First-principles data

[r²SCAN+rVV10] LiCr4Tc(CO)20(C2HNF2)3(CN)F2 (P1) (remark: the magnetic order is undecided): total magnetic moment = 5.00 μB per formula unit
[r²SCAN+rVV10] Na2PtBr6 (P-31m): total magnetic moment = 0.00 μB per formula unit
[r2SCAN meta-GGA] Y2SiS (I4_1/amd, No. 141): total magnetic moment = 0.00 μB per formula unit
[r2SCAN meta-GGA] SnNb2O5F (Pmm2, No. 25): total magnetic moment = 0.00 μB per formula unit